DFT results

1. Mg4CaSrAs2P2 (Cmmm, #65): DFT-PBEsol (remark: doubtful: the cell and its end members may not have kept one structure) formation energy referenced to the Cmmm phases of SrMg2AsP and CaMg2AsP 1.551 meV/atom